formula & space group & theory & unit cell volume (Z = 2) [Å³] & volume per atom [Å³] \\
\hline
Ni5Ir4Si4 & I4/m & DFT (r2SCAN) & 311.0 & 11.96 \\